{"formula": "CaK2Se2", "sg": "P-3m1", "xc": "DFT (r2SCAN)", "volume of the unit cell (Z = 1) [Å³]": 157.9}
{"formula": "Pd5AuAgIn5", "sg": "Cm", "xc": "DFT (r2SCAN)", "volume of the unit cell [Å³]": 493.5, "number of atoms in the cell": 24}
{"formula": "Fe3Co", "sg": "Immm", "xc": "EAM (force field)", "volume of the unit cell [Å³]": 92.28, "number of atoms in the cell": 8}
{"formula": "CuAlSb2P2", "sg": "C2", "xc": "DFT (PBEsol)", "volume of the unit cell (12 atoms) [Å³]": 249.7, "volume per atom [Å³]": 20.81}
{"formula": "tetragonal SiS2", "xc": "DFT (r2SCAN)", "volume of the unit cell (12 atoms) [Å³]": 268.2}
{"formula": "1T-NbSe2", "sg": "P-3m1", "xc": "HSE06+D3(BJ)", "volume of the unit cell (Z = 1) [Å³]": 59.82}
{"formula": "Sr7Pt7ScGaF48", "sg": "P1", "xc": "DFT (r2SCAN)", "volume of the unit cell [Å³]": 964.5, "number of atoms in the cell": 64, "volume per atom [Å³]": 15.07}
{"formula": "corundum-type Rh2O3", "xc": "MACE-MPA-0 (a learned potential that was trained on PBE), at its own relaxed structure and not DFT's", "volume of the unit cell (hexagonal axes) [Å³]": 328.2, "number of atoms in the cell": 30}
{"formula": "Al4NPSb2", "sg": "R3m", "xc": "PET-MAD-S 1.6 (machine-learned potential)", "volume of the unit cell (hexagonal axes) [Å³]": 523.4, "number of atoms in the cell": 24}
{"formula": "Zn2MnPN4", "sg": "Amm2", "xc": "hybrid DFT (HSE06)", "volume of the unit cell (16 atoms) [Å³]": 171.6}
{"formula": "Ce2Sn5", "sg": "Cmmm", "xc": "DFT (r2SCAN)", "volume of the unit cell [Å³]": 764.1, "number of formula units Z": 4}
{"formula": "In2Ga5P5Sb2", "sg": "R3m", "xc": "DFT (r2SCAN)", "volume of the unit cell (hexagonal axes) [Å³]": 1015, "number of atoms in the cell": 42}
{"formula": "PbSi4CGe4", "sg": "R3m", "xc": "rev-vdW-DF2", "volume of the unit cell (hexagonal axes, Z = 3) [Å³]": 627.4, "volume per atom [Å³]": 20.91}
{"formula": "MgFeSiO4", "sg": "Imma", "xc": "DFT (r2SCAN)", "volume of the unit cell [Å³]": 270.8, "number of atoms in the cell": 28}
{"formula": "K3Nb3O6(BO3)2", "sg": "P31m, #157", "xc": "DFT (r2SCAN)", "volume of the unit cell (20 atoms) [Å³]": 265.2}
{"formula": "MgSnO2", "sg": "P3m1, #156", "xc": "vdW-DF-cx", "volume of the unit cell (Z = 1) [Å³]": 62.96}
{"formula": "La2MnFeO6", "sg": "Fm-3m, #225", "xc": "DFT (PBE)", "remark": "doubtful", "volume of the unit cell (Z = 4) [Å³]": 470.9, "volume per atom [Å³]": 11.77}
{"formula": "ZnTe", "sg": "F-43m, #216", "xc": "DFT-LDA", "volume of the unit cell [Å³]": 221.9, "number of formula units Z": 4}
{"formula": "Na2PdO2", "sg": "Immm, #71", "xc": "HSE06+D3", "volume of the unit cell [Å³]": 128.2, "number of atoms in the cell": 10}
{"formula": "B1 ScN", "xc": "WC", "volume of the unit cell [Å³]": 89.44, "number of atoms in the cell": 8, "volume per atom [Å³]": 11.18}
{"formula": "AgTi4(PO4)6", "sg": "P-1, #2", "xc": "DFT (r2SCAN)", "volume of the unit cell [Å³]": 449.4, "number of formula units Z": 1}
{"formula": "Ti10FeCo", "sg": "I4/mmm", "xc": "DFT (PBEsol)", "volume of the unit cell [Å³]": 364.8, "number of formula units Z": 2}
{"formula": "FeTaCSe2", "sg": "P3m1, #156", "xc": "rVV10", "volume of the unit cell [Å³]": 81.00, "number of atoms in the cell": 5}
{"formula": "Sc3Bi2Te", "sg": "C2/m, #12", "xc": "DFT (r2SCAN)", "volume of the unit cell (Z = 2) [Å³]": 319.2, "volume per atom [Å³]": 26.60}
{"formula": "antifluorite Na2Se", "xc": "DFT (PBEsol)", "volume of the unit cell (Z = 4) [Å³]": 311.8, "volume per atom [Å³]": 25.98}
{"formula": "MgHgSiGeAs4", "sg": "I-4, #82", "xc": "hybrid DFT (HSE06)", "volume of the unit cell [Å³]": 389.2, "number of atoms in the cell": 16}
{"formula": "LiBe2AlS4", "sg": "I-42m, #121", "xc": "DFT (r2SCAN)", "volume of the unit cell (Z = 2) [Å³]": 268.0, "volume per atom [Å³]": 16.75}
{"formula": "Ta4Ir5Zn", "sg": "P4/mmm", "xc": "PET-OMat-S (machine-learned potential)", "volume of the unit cell (Z = 1) [Å³]": 157.8}
{"formula": "CoSi2", "sg": "Pnma, #62", "xc": "DFT (r2SCAN)", "volume of the unit cell [Å³]": 142.7, "number of atoms in the cell": 12}
{"formula": "GaB2", "sg": "P6/mmm", "xc": "DFT (r2SCAN)", "volume of the unit cell (Z = 1) [Å³]": 28.09}
{"formula": "Zr2Zn2Sn", "sg": "Cm, #8", "xc": "DFT (r2SCAN)", "volume of the unit cell (Z = 30) [Å³]": 2853}
{"formula": "BaCaFeN2", "sg": "C2/m", "xc": "DFT (r2SCAN)", "remark": "not the ground state", "volume of the unit cell (20 atoms) [Å³]": 393.9}